First-principles data

| Compound | Symmetry | System | Theory | Remark | Result |
|---|---|---|---|---|---|
| Pt2CoSc8 | C2/m | - | r2SCAN meta-GGA | - | volume dependence of the magnetic moment, ∂ln m/∂ln V 4.10; bulk modulus of elasticity 81.2 GPa |
| GaInZn2O5 | P63/mmc | - | r2SCAN meta-GGA | - | formation energy per atom -1.8 eV per atom |
| LaTlSTe | R3m | - | WC | - | formation energy per atom -1.3 eV per atom |
| vanadium(III) oxyfluoride | P21/c | - | HSE06 hybrid DFT | - | calculated band gap Eg 3.9 eV |
| Rh2Ni | Immm | - | r2SCAN meta-GGA | - | interband imaginary permittivity ε″ at 3 eV 17; interband imaginary permittivity ε″ at 5 eV 4.9 |
| ScYO2S(1 0 0) surface | P4mm | top layer a half layer of ScOS, then YO | r2SCAN meta-GGA | - | occupied surface-state energy relative to the VBM 0.88 eV; isotropic surface stress f (tensile positive) 0.7 N/m |
| GaHo3O6(2 2 1) surface | Cmc21 | - | r2SCAN meta-GGA | may be polar | γ_surf 1.3 J/m^2 |
| Sc6Ni5Cu | Cmmm | - | r2SCAN meta-GGA | - | number of electrons in occupied 3d states per Sc atom 2.0; EF-referenced center of mass of the occupied Sc 3d partial DOS -2.16 eV; number of electrons in occupied 3d states per Ni atom 8.9; EF-referenced center of mass of the occupied Ni 3d partial DOS -2.09 eV; number of electrons in occupied 3d states per Cu atom 9.7; EF-referenced center of mass of the occupied Cu 3d partial DOS -3.51 eV |